Calculated properties

We ran r2SCAN meta-GGA on tetragonal Zn$_{2}$LaGe$_{2}$ [#139] and found that its width of the energy range where the principal components of Re ε differ in sign is 0.00 eV and its mean interband ε″ (800–2500 nm) is 24.

We ran r2SCAN meta-GGA on tetragonal In$_{3}$AgLa [#107] and found that its width of the energy range where the principal components of Re ε differ in sign is 0.00 eV and its mean interband ε″ (800–2500 nm) is 41.

When Sc2CoPd [P4/mmm] is calculated with r2SCAN meta-GGA, the width of the energy range where the principal components of Re ε differ in sign is 0.00 eV and the mean interband ε″ (800–2500 nm) is 18.

When tetragonal Ni$_{4}$BaAs$_{3}$ [#123] is calculated with r2SCAN meta-GGA, the width of the energy range where the principal components of Re ε differ in sign is 0.08 eV and the mean interband ε″ (800–2500 nm) is 29.

When tetragonal GaNb$_{2}$Ta [#123] is calculated with r2SCAN meta-GGA, the width of the energy range where the principal components of Re ε differ in sign is 0.00 eV and the mean interband ε″ (800–2500 nm) is 44.

We ran r2SCAN meta-GGA on rhombohedral AuRh$_{2}$CoLa$_{6}$ [#146] and found that its width of the energy range where the principal components of Re ε differ in sign is 0.00 eV and its mean interband ε″ (800–2500 nm) is 38.

We ran r2SCAN meta-GGA on triclinic ZrMg$_{5}$ [#2] and found that its width of the energy range where the principal components of Re ε differ in sign is 0.00 eV and its mean interband ε″ (800–2500 nm) is 49.

When ScZr6In [P-6m2] is calculated with r2SCAN meta-GGA, the width of the energy range where the principal components of Re ε differ in sign is 0.00 eV and the mean interband ε″ (800–2500 nm) is 57.

When orthorhombic Mo$_{4}$VTi$_{3}$ [#71] is calculated with r2SCAN meta-GGA, the width of the energy range where the principal components of Re ε differ in sign is 0.00 eV and the mean interband ε″ (800–2500 nm) is 43.

We ran r2SCAN meta-GGA on monoclinic Pd$_{4}$Mg$_{2}$Y$_{3}$ [#12] and found that its width of the energy range where the principal components of Re ε differ in sign is 0.00 eV and its mean interband ε″ (800–2500 nm) is 40.

We ran r2SCAN meta-GGA on tetragonal IrRh$_{2}$Ni [#99] and found that its width of the energy range where the principal components of Re ε differ in sign is 0.00 eV and its mean interband ε″ (800–2500 nm) is 91.

We ran r2SCAN meta-GGA on orthorhombic CuRh$_{2}$Mg$_{3}$ [#65] and found that its width of the energy range where the principal components of Re ε differ in sign is 0.00 eV and its mean interband ε″ (800–2500 nm) is 37.

When trigonal Hg$_{3}$PF$_{6}$ [#162] is calculated with r2SCAN meta-GGA, the width of the energy range where the principal components of Re ε differ in sign is 3.69 eV and the mean interband ε″ (800–2500 nm) is 0.38.

We ran r2SCAN meta-GGA on Ba3Ag2Zn9 [Immm] and found that its width of the energy range where the principal components of Re ε differ in sign is 0.00 eV and its mean interband ε″ (800–2500 nm) is 35.

We ran r2SCAN meta-GGA on orthorhombic Al$_{4}$PtCa [#63] and found that its width of the energy range where the principal components of Re ε differ in sign is 0.00 eV and its mean interband ε″ (800–2500 nm) is 39.

When SrAgTe2Se4 [I-42m] is calculated with r²SCAN+rVV10, the width of the energy range where the principal components of Re ε differ in sign is 0.18 eV and the mean interband ε″ (800–2500 nm) is 39.

When rhombohedral Bi$_{6}$O$_{8}$F [#148] is calculated with r2SCAN meta-GGA, the width of the energy range where the principal components of Re ε differ in sign is 0.01 eV and the mean interband ε″ (800–2500 nm) is 2.0.

We ran r2SCAN meta-GGA on hexagonal Zn$_{2}$Ta [#194] and found that its width of the energy range where the principal components of Re ε differ in sign is 0.00 eV and its mean interband ε″ (800–2500 nm) is 44.

We ran r2SCAN meta-GGA on monoclinic IrNi$_{2}$Ca$_{2}$ [#15] and found that its width of the energy range where the principal components of Re ε differ in sign is 0.00 eV and its mean interband ε″ (800–2500 nm) is 30.

We ran r2SCAN meta-GGA on rhombohedral Al$_{12}$Ni$_{6}$Ba [#166] and found that its width of the energy range where the principal components of Re ε differ in sign is 0.00 eV and its mean interband ε″ (800–2500 nm) is 44.

When rhombohedral Sn$_{2}$CuPd$_{4}$La [#166] is calculated with r2SCAN meta-GGA, the width of the energy range where the principal components of Re ε differ in sign is 0.00 eV and the mean interband ε″ (800–2500 nm) is 32.

When tetragonal LaAsSe [#139] is calculated with r²SCAN+rVV10, the width of the energy range where the principal components of Re ε differ in sign is 1.72 eV and the mean interband ε″ (800–2500 nm) is 6.5.

When Hf4Cu2S [C2/m] is calculated with r2SCAN meta-GGA, the width of the energy range where the principal components of Re ε differ in sign is 0.00 eV and the mean interband ε″ (800–2500 nm) is 37.

We ran r2SCAN meta-GGA on rhombohedral Ga$_{2}$CuMg [#160] and found that its width of the energy range where the principal components of Re ε differ in sign is 0.00 eV and its mean interband ε″ (800–2500 nm) is 28.

When orthorhombic Au$_{2}$LaSr [#38] is calculated with r2SCAN meta-GGA, the width of the energy range where the principal components of Re ε differ in sign is 0.00 eV and the mean interband ε″ (800–2500 nm) is 36.

When Sr2Zn4InGa3 [P-4m2] is calculated with r2SCAN meta-GGA, the width of the energy range where the principal components of Re ε differ in sign is 0.00 eV and the mean interband ε″ (800–2500 nm) is 22.

We ran r2SCAN meta-GGA on tetragonal In$_{2}$PdRhLa [#129] and found that its width of the energy range where the principal components of Re ε differ in sign is 0.00 eV and its mean interband ε″ (800–2500 nm) is 39.

When Sc4IrPd2 [R-3m] is calculated with r2SCAN meta-GGA, the width of the energy range where the principal components of Re ε differ in sign is 0.00 eV and the mean interband ε″ (800–2500 nm) is 39.

When La3Mg [I4/mmm] is calculated with r2SCAN meta-GGA, the width of the energy range where the principal components of Re ε differ in sign is 0.00 eV and the mean interband ε″ (800–2500 nm) is 54.

When trigonal Zn$_{6}$PdHf$_{2}$ [#164] is calculated with r2SCAN meta-GGA, the width of the energy range where the principal components of Re ε differ in sign is 0.00 eV and the mean interband ε″ (800–2500 nm) is 54.

When triclinic Mo$_{8}$VNb$_{2}$ [#1] is calculated with r2SCAN meta-GGA, the width of the energy range where the principal components of Re ε differ in sign is 0.00 eV and the mean interband ε″ (800–2500 nm) is 39.

We ran r2SCAN meta-GGA on monoclinic In$_{3}$Rh$_{2}$Ca$_{2}$ [#12] and found that its width of the energy range where the principal components of Re ε differ in sign is 0.00 eV and its mean interband ε″ (800–2500 nm) is 32.